First-principles data

DFT (PBEsol) gives AlB6N4P3 in R3m (-1.5% (0001) biaxial strain) an electronic DOS in a window of about ±0.4 eV centered on the Fermi energy of 0.068 states/eV per atom, a total energy per atom referenced to zero strain of 5.418 meV atom⁻¹ and a mean in-plane stress σ∥ (positive = tensile) of -6.028 GPa.